Calculated properties

Q: What does PBEsol+DMFT give for the (100) surface of TaNbWSi6 (space group Fmm2) (4.6 Å film)?
A: The Sommerfeld constant is 14.769 mJ/(mol K²).

Q: What does PBEsol+DMFT give for Cu4Ni2Sn3Sb3 (space group R32)?
A: The Sommerfeld constant is 12.74 mJ/(mol K²).